Calculated properties

Sr4Pd8Bi3Sb (Fmm2) by DFT (PBEsol) => cell volume (Z = 4) 1506 Å³, volume per atom 23.53 Å³
AlGaIn4N10Sc4 (Pm) by PET-OMat-S (machine-learned potential) => cell volume 233.1 Å³, number of formula units Z 1, volume per atom 11.65 Å³